Computed values

Q: What does CHGNet 0.3.0 (machine-learned potential) give for Na2CoF6 (Fm-3m)?
A: The volume is 13 Å³ per atom.

Q: What does r2SCAN+rVV10 give for Pm-3m HoHg(110) on Fm-3m PbS(110)?
A: The shortest distance across is 2.62 Å.